formula	space group	method	result
orthorhombic Ti4Mo3Zn	Pmmm, #47	r2SCAN	unit cell volume (8 atoms) 125.2 Å³
trigonal Hf2TiSe4Te2	P3m1, #156	rev-vdW-DF2	conventional cell volume (Z = 1) 235.3 Å³; volume per atom 26.14 Å³
Ba2PtCu	R3m	PET-OMAD-S (machine-learned potential)	volume of the unit cell (hexagonal axes, Z = 3) 429.1 Å³
orthorhombic LuBiS3	Pnma, #62	r2SCANh	volume of the conventional unit cell 484.0 Å³; number of atoms in the cell 20
tetragonal MgHf4Zr5	P4/mmm, #123	r2SCAN	volume of the conventional unit cell 229.5 Å³; number of atoms in the cell 10
KTlMnO4	P-3m1	r2SCAN	unit cell volume (14 atoms) 239.1 Å³
rhombohedral Zr5CN4	R-3m, #166	LDA	volume of the unit cell (hexagonal axes) 354.7 Å³; number of formula units Z 3; volume per atom 11.82 Å³
Pt3Au2Ga2	R-3m	r2SCAN	cell volume (hexagonal axes, 21 atoms) 347.5 Å³
Heusler TiCo2Sn	Fm-3m	PBEsol	unit cell volume (Z = 4) 216.4 Å³
rhombohedral ZnAlSbTe	R3m, #160	HSE06+D3	unit-cell volume (hexagonal axes, 24 atoms) 669.1 Å³
rhombohedral CaPS3	R-3, #148	r2SCAN+D3(BJ)	unit cell volume (hexagonal axes) 703.7 Å³; number of atoms in the cell 30
monoclinic La4AgAu3	Pm, #6	r2SCAN	cell volume V 222.7 Å³; number of formula units Z 1; volume per atom 27.84 Å³
rhombohedral Rb2TeCl3Br3	R3m, #160	PBE	volume of the unit cell (hexagonal axes, 27 atoms) 939.2 Å³; volume per atom 34.79 Å³
hexagonal NaLiS2	P-6m2, #187	TPSS	cell volume V 79.99 Å³; number of formula units Z 1; volume per atom 20.00 Å³
dehydroxylated pyrophyllite (Al2Si4O11)	P-1, #2	r2SCAN+D3(BJ)	volume of the unit cell (17 atoms) 217.5 Å³
tetragonal Sc5Ir4Cu	P4/mmm, #123	r2SCAN	conventional cell volume (Z = 1) 166.8 Å³
trigonal Sn2SSe3	P3m1, #156	PET-MAD-S 1.6+D3(BJ) (machine-learned potential)	cell volume 151.4 Å³; number of formula units Z 1
ScNi4In	F-43m	r2SCAN	volume of the unit cell (24 atoms) 319.2 Å³; volume per atom 13.30 Å³
orthorhombic bismuth tungstate (Bi2WO6)	Pca21, #29	r2SCAN0	unit cell volume (36 atoms) 493.6 Å³; volume per atom 13.71 Å³
hexagonal tungsten trioxide	P6/mmm, #191	PBEsol	cell volume (12 atoms) 179.7 Å³
Sr2YSnN3	P21/m	r2SCAN	unit cell volume 262.1 Å³; number of formula units Z 2
Fr3IO5	Cmcm	r2SCAN	volume of the conventional unit cell 844.2 Å³; number of atoms in the cell 36
monoclinic Cs6H4IBr	C2/m, #12	PET-OMat-S (machine-learned potential)	cell volume V 976.5 Å³; number of formula units Z 2
tetragonal Mn2Al	I4/mmm, #139	r2SCAN+rVV10	conventional cell volume (Z = 2) 79.98 Å³